Simulation summary

RbCaFe2Br8 (space group P-1, triclinic)
functional: r2SCAN+U+rVV10
hole effective mass at 12° from the b axis: 14 m₀
hole effective mass at 16° from the normal to the ab plane: 49 m₀

C13H9Cl2N5OS2 (space group P-1, triclinic)
functional: r2SCAN+rVV10
hole effective mass at 14° from the c axis: 18 m₀
valence-band hole effective mass at an angle of 14° to the reciprocal axis a*: 39 m₀

Rb2K2IrO4 (space group C2/m, monoclinic)
functional: r2SCAN meta-GGA
mh* (2° from a): 20 m₀
m*h,b: 33 m₀

Ba3CaBi2O9 (space group P-3m1)
functional: r2SCAN meta-GGA
mh* (ab plane): 2.2 m₀
hole mass parallel to the c-axis: 2.5 m₀

NaLuZn2F8 (space group I422, tetragonal)
functional: r2SCAN meta-GGA
mh* (ab plane): 5.4 m₀
hole mass parallel to the c-axis: 1.3 m₀

Ca3GeS4 (space group Pmm2, orthorhombic)
functional: r2SCAN meta-GGA
hole mass parallel to the c-axis: 0.31 m₀
a-axis hole mass mh,a: 0.58 m₀

KNa2YCl6 (space group R3)
functional: r2SCAN+rVV10
mh* (ab plane): 19 m₀
hole mass parallel to the c-axis: 26 m₀

Zn2FeSbO6 (space group P21/m, monoclinic)
functional: r2SCAN+U
hole effective mass at 14° from [101]: 2.4 m₀
m*h,b: 4.8 m₀
hole effective mass at 15° from [10−1]: 6.9 m₀